| Crystal | Symmetry | Theory | Remark | Result |
|---|---|---|---|---|
| Cd3Mn3B4O12 | R3 | PBE+U | - | volume of the unit cell (hexagonal axes, Z = 3) 841.5 Å³; volume per atom 12.75 Å³ |
| CoB | Pnma | r2SCAN meta-GGA | - | volume of the conventional unit cell (8 atoms) 60.53 Å³; volume per atom 7.566 Å³ |
| Na3Cd2Cl7 | I4/mmm | r2SCAN+D3(BJ) | - | conventional cell volume 634.3 Å³; number of atoms in the cell 24 |
| MoB3 | P-6m2 | DFT (PBEsol) | - | cell volume V 34.36 Å³; number of atoms in the cell 4 |
| Al16Pd7Zr6 | Fm-3m | r2SCAN meta-GGA | - | unit cell volume 1892 Å³; number of atoms in the cell 116 |
| NiAs-type PtSn | P63/mmc | r2SCAN meta-GGA | - | volume of the unit cell (Z = 2) 81.15 Å³ |
| Ga3AsN2 | Cmc21 | PET-MAD-S 1.6 (machine-learned potential) | - | cell volume V (24 atoms) 345.2 Å³; volume per atom 14.38 Å³ |
| PdRhVS4 | Imma | r2SCAN meta-GGA | - | cell volume V 490.3 Å³; number of atoms in the cell 28; volume per atom 17.51 Å³ |
| Ba2LaLuPd4P4 | C2/m | DFT (PBEsol) | - | conventional cell volume (24 atoms) 508.3 Å³ |
| Zn3CuS4 | P-43m | DFT-LDA | - | unit cell volume 146.9 Å³; number of atoms in the cell 8; volume per atom 18.36 Å³ |
| HfAs | Fm-3m | r2SCAN meta-GGA | - | unit-cell volume (Z = 4) 157.4 Å³ |
| Ga2ZnTi | P4/mmm | DFT (PBEsol) | - | unit cell volume (4 atoms) 58.42 Å³; volume per atom 14.61 Å³ |
| NaSbOSe | R3m | DFT (PBEsol) | - | unit cell volume (hexagonal axes) 228.7 Å³; number of formula units Z 3 |
| FeZrSr2O6 | Fm-3m | r2SCAN meta-GGA | doubtful | unit cell volume 489.7 Å³; number of formula units Z 4 |
| PdBr2 | R-3m | rev-vdW-DF2 | - | unit cell volume (hexagonal axes, Z = 3) 213.7 Å³; volume per atom 23.74 Å³ |
| Rh | Fm-3m | r2SCAN meta-GGA | - | unit cell volume 55.09 Å³; number of atoms in the cell 4 |
| TaAs | P-62m | SG4 | - | cell volume V (Z = 3) 117.2 Å³; volume per atom 19.53 Å³ |
| Al2Ru | I4/mmm | SCAN | - | volume of the unit cell 81.29 Å³; number of atoms in the cell 6; volume per atom 13.55 Å³ |
| A15 PtMo3 | Pm-3n | PET-MAD-S 1.6 (machine-learned potential) | - | volume of the conventional unit cell (8 atoms) 124.0 Å³ |
| RbMnZrS3 | Cmcm | r2SCAN meta-GGA | - | volume of the conventional unit cell (Z = 4) 569.5 Å³ |
| Cu10Pt13Na10Cs2 | C2/m | DFT (PBEsol) | - | volume of the conventional unit cell 1322 Å³; number of formula units Z 2; volume per atom 18.88 Å³ |
| Sn6SiGeO16 | Immm | DFT-LDA | - | unit cell volume (48 atoms) 519.5 Å³ |
| PdNaCsO2 | C2/m | DFT (PBEsol) | - | unit cell volume 377.0 Å³; number of atoms in the cell 20 |
| SnCu2BeSe4 | Fmm2 | PET-OMat-S (machine-learned potential) | - | volume of the conventional unit cell 705.6 Å³; number of formula units Z 4 |